{"formula": "tetragonal Ti₈Co₃Ag", "sg": "P4/mmm", "xc": "r²SCAN", "bulk modulus B_0 [GPa]": 133}
{"formula": "rhombohedral Y₂GeTe", "sg": "R3̄m", "xc": "r²SCAN+rVV10", "bulk modulus B_0 [GPa]": 66}
{"formula": "rhombohedral Sn₄Sb₃", "sg": "R3̄m", "xc": "r²SCAN+rVV10", "bulk modulus B_0 [GPa]": 48}
{"formula": "AgFeO2", "sg": "C2/c", "xc": "r²SCAN+U", "bulk modulus B_0 [GPa]": 146}
{"formula": "monoclinic B₁₇C₅", "sg": "C2", "xc": "r²SCAN", "bulk modulus B_0 [GPa]": 253}
{"formula": "monoclinic Mg₆Ti₂O₉", "sg": "C2/m", "xc": "r²SCAN+U", "bulk modulus B_0 [GPa]": 165}
{"formula": "monoclinic Ti₆N₅", "sg": "C2/m", "xc": "r²SCAN", "bulk modulus B_0 [GPa]": 247}
{"formula": "MgPdPt4Sb", "sg": "P4/mmm", "xc": "r²SCAN", "bulk modulus B_0 [GPa]": 180}
{"formula": "Rb3Ca2H7", "sg": "I4/mmm", "xc": "r²SCAN", "bulk modulus B_0 [GPa]": 21}
{"formula": "rhombohedral Li₂Cd₃O₄", "sg": "R3̄m", "xc": "r²SCAN", "bulk modulus B_0 [GPa]": 128}
{"formula": "Nb4Ga2CN", "sg": "P-3m1", "xc": "r²SCAN", "bulk modulus B_0 [GPa]": 198}
{"formula": "La5Si2P2", "sg": "Cmce", "xc": "r²SCAN+rVV10", "bulk modulus B_0 [GPa]": 69}
{"formula": "orthorhombic CaZn₂AlSi", "sg": "Imm2", "xc": "GGA-PBEsol", "bulk modulus B_0 [GPa]": 74}
{"formula": "tetragonal K₂Pt", "sg": "I4/mcm", "xc": "r²SCAN+rVV10", "bulk modulus B_0 [GPa]": 26}
{"formula": "orthorhombic Mg₁₄CdZnO₁₆", "sg": "Pmmm", "xc": "r²SCAN", "bulk modulus B_0 [GPa]": 166}
{"formula": "tetragonal BaPt₂Zn₂", "sg": "I4/mmm", "xc": "SevenNet-0 (machine-learned potential)", "bulk modulus B_0 [GPa]": 83}
{"formula": "rhombohedral CuPtF₆", "sg": "R3̄", "xc": "SevenNet-l3i5 (machine-learned potential)", "bulk modulus B_0 [GPa]": 30}
{"formula": "monoclinic Co₃Cu₂In", "sg": "C2/m", "xc": "SevenNet-0 (machine-learned potential)", "bulk modulus B_0 [GPa]": 148}
{"formula": "orthorhombic Y₃Sn₄", "sg": "Cmcm", "xc": "r²SCAN", "bulk modulus B_0 [GPa]": 66}
{"formula": "hexagonal BaPdTe", "sg": "P6₃/mmc", "xc": "r²SCAN+rVV10", "bulk modulus B_0 [GPa]": 58}
{"formula": "BaZn2GaSn", "sg": "I4mm", "xc": "r²SCAN", "bulk modulus B_0 [GPa]": 51}
{"formula": "Y11Al20RuO48", "sg": "F222", "xc": "r²SCAN", "bulk modulus B_0 [GPa]": 185}
{"formula": "tetragonal TiMoSi₄", "sg": "P4/mmm", "xc": "GGA-PBEsol", "bulk modulus B_0 [GPa]": 181}
{"formula": "tetragonal Pt₂Al", "sg": "I4/mmm", "xc": "r²SCAN", "bulk modulus B_0 [GPa]": 219}
{"formula": "tetragonal MgZr₄Cu", "sg": "P4/mmm", "xc": "SevenNet-l3i5 (machine-learned potential)", "bulk modulus B_0 [GPa]": 76}
{"formula": "monoclinic W₄Se₃STe₄", "sg": "Cm", "xc": "rVV10", "bulk modulus B_0 [GPa]": 43}
{"formula": "triclinic MnRhVSe₄", "sg": "P1", "xc": "r²SCAN", "bulk modulus B_0 [GPa]": 64}
{"formula": "cubic TiRh₆Ir", "sg": "Fm3̄m", "xc": "r²SCAN", "bulk modulus B_0 [GPa]": 281}
{"formula": "orthorhombic SrYScO₄", "sg": "Pnma", "xc": "r²SCAN+rVV10", "bulk modulus B_0 [GPa]": 135}
{"formula": "trigonal W₂TiSi₂C₅", "sg": "P3m1", "xc": "PET-MAD-S 1.6 (machine-learned potential)", "bulk modulus B_0 [GPa]": 205}
{"formula": "trigonal ZnAlAsSe", "sg": "P3m1", "xc": "r²SCAN", "bulk modulus B_0 [GPa]": 70}
{"formula": "AgHfPd", "sg": "P4/nmm", "xc": "GGA-PBEsol", "bulk modulus B_0 [GPa]": 140}